Calculated properties

PBEsol+DMFT gives Y₃RuZn₂ intermetallic [P4/mmm] a γel of 12.006 mJ/(mol K²). PBEsol+DMFT gives beta-molybdenum monoboride (MoB) a γel of 2.314 mJ/(mol K²). When MoB (phase not stated) is measured, the Sommerfeld coefficient is 2.32 mJ/(mol K²). PBEsol+DMFT gives Zr2Ta3NbN2 [P4mm] (-1.6% biaxial strain in the (001) plane) a γel of 11.128 mJ/(mol K²). PBEsol+DMFT gives V3N [P-6m2] (on the lattice of Mn3N) a γel of 13.848 mJ/(mol K²). PBEsol+DMFT gives ScHf2VC4 [P2/m] (-1.5% biaxial strain in the (010) plane) a γel of 3.912 mJ/(mol K²). PBEsol+DMFT predicts that Mo2VSnS8 [Imm2] has a γel of 32.22 mJ/(mol K²). PBEsol+DMFT gives CoNi2InSb [P-6m2] (-1.5% uniaxial strain along [1-100]) a γel of 17.305 mJ/(mol K²). PBEsol+DMFT predicts that the titanium platinum telluride TiPtTe₄ [P2/m] (at 6 GPa) has a γel of 9.594 mJ/(mol K²). PBEsol+DMFT predicts that Mg₃HfCo₈ intermetallic [P3m1] has a γel of 55.33 mJ/(mol K²). PBEsol+DMFT gives Pt₃Ni₂ intermetallic [C2/m] a γel of 34.975 mJ/(mol K²). PBEsol+DMFT gives FeCo₂Sn₄ intermetallic [I4/mmm] a γel of 38.633 mJ/(mol K²). PBEsol+DMFT predicts that WVS₂Se₂ [P6̄m2] has a γel of 13.998 mJ/(mol K²). PBEsol+DMFT gives Sc2FeZnB [C2/m] a γel of 13.635 mJ/(mol K²). PBEsol+DMFT predicts that CrIr₃ intermetallic [P6₃/mmc] (+2.25% uniaxial strain along [0001], other dimensions held) has a γel of 12.092 mJ/(mol K²). PBEsol+DMFT gives PtNi7B4 [Cmm2] a γel of 22.20 mJ/(mol K²). PBEsol+DMFT gives Sc₄CoCu₃ intermetallic [P4/mmm] (-3.6% biaxial strain in the (001) plane, other dimensions held) a γel of 16.072 mJ/(mol K²). PBEsol+DMFT gives Hf3TiP4 [P-6m2] a γel of 5.976 mJ/(mol K²). PBEsol+DMFT gives V₂Co₃ intermetallic [I4/mmm] (at 16 GPa) a γel of 30.905 mJ/(mol K²). PBEsol+DMFT gives 2H-niobium diselenide (NbSe2) a γel of 8.391 mJ/(mol K²). Measurements on NbSe2 (P63/mmc) find a Sommerfeld coefficient of 20.49 mJ/(mol K²). PBEsol+DMFT predicts that Co₃Ni₅ intermetallic [I4̄m2] (on the lattice of Rh3Ni5) has a γel of 313.20 mJ/(mol K²). PBEsol+DMFT predicts that the (10-10) surface of CuAuO2 [P63/mmc] (5.2 Å film) has a γel of 5.312 mJ/(mol K²). PBEsol+DMFT predicts that the (1 1 1) surface of NbMo intermetallic [Fd3̄m] (11.1 Å film) has a γel of 3.580 mJ/(mol K²). PBEsol+DMFT predicts that the terbium ruthenium boride TbRu₂B₂ [I4/mmm] has a γel of 8.330 mJ/(mol K²). PBEsol+DMFT gives the vanadium tin platinum sulfide VSnPt₂S₈ [P3m1] a γel of 45.85 mJ/(mol K²).